Simulation summary

When rhombohedral Sc2BiAlO6 (scandium bismuth aluminum oxide) (space group R3, No. 146) is calculated with MACE-MPA-0 (machine-learned potential), the volume of the conventional unit cell (hexagonal axes) is 368.0 Å³, the number of formula units Z is 3 and the volume per atom is 12.27 Å³.
We ran r2SCAN meta-GGA on tetragonal intermetallic Ti3Ga2 (space group I4/mmm, No. 139) and found that its cell volume is 159.9 Å³ and its number of atoms in the cell is 10.
We ran GGA-PBEsol on orthorhombic Sr2ZnO3 (strontium zinc oxide) (space group Pnma, No. 62) and found that its unit cell volume (24 atoms) is 343.5 Å³.
When tetragonal intermetallic Zr2NiZn (space group P4/mmm, No. 123) is calculated with SevenNet-0 (machine-learned potential), the unit cell volume (4 atoms) is 69.97 Å³ and the volume per atom is 17.49 Å³.
When orthorhombic intermetallic YZrNi2 (space group Amm2, No. 38) is calculated with GGA-PBEsol, the unit cell volume is 140.6 Å³ and the number of formula units Z is 2.
We ran HSE06+D3(BJ) on TeSe2 (space group C2/m) (remark: doubtful: it relaxed to a cell whose proportions differ from the given one's by over 8%) and found that its volume of the unit cell is 154.4 Å³ and its number of formula units Z is 2.
We ran r2SCAN meta-GGA on tetragonal NbZr5N6 (niobium zirconium nitride) (space group P4/mmm, No. 123) and found that its unit cell volume (12 atoms) is 142.1 Å³.
We ran rigid-ion Morse (force field) on monoclinic Zn3Mg3GeO8 (space group C2/m, No. 12) and found that its conventional cell volume is 297.7 Å³ and its number of formula units Z is 2.